Computed values

Co2Rh2Ru2TaTi (Pmmm, no. 47) was studied in PET-OMAD-S (machine-learned potential), where its unit cell volume equals 104.9 Å³ and its number of formula units Z equals 1.
Within r2SCAN, hcp Sc (P63/mmc, no. 194) is found to have a cell volume of 49.82 Å³, a number of atoms in the cell of 2 and a volume per atom of 24.91 Å³.
Within r2SCAN, the Zr-Hf-Ti-Pd compound Zr3Hf2TiPd6 (Cmmm, no. 65) is found to have a conventional cell volume (24 atoms) of 431.7 Å³.
OSW (Cmmm, no. 65) was studied in PBE, where its unit-cell volume (12 atoms) equals 174.8 Å³.